Simulation summary

amorphous Se$_{47}$S$_{22}$Ge$_{19}$Te$_{12}$ was studied in r2SCAN (remark: a learned potential made the glass), where its ε(0) equals 8.076.

a Ga(010) contact to monolayer GeS was studied in r2SCAN+rVV10 (remark: the sheet didn't stay whole), where its ideal work of separation (unrelaxed) equals 1.017 J m-2, its interfacial separation d$_{int}$ equals 2.418 Å, its WF of the contact equals 4.836 eV and its change in vacuum level upon adsorption of the 2D material equals -0.530 eV.

Within HSE06, a random alloy of Ag0.75Cu1.25CdGeS4 (Pmn21) is found to have a bandgap calculated with spin–orbit coupling (SOC) of 1.61 eV and a calculated band gap bowing parameter of 0.40 eV.

In$_{Al}$ (next to 4 N) in Al$_{5}$AsN$_{4}$ (No. 8) (1 out of 15) was studied in r2SCAN, where its substitutional energy equals 2.9 eV.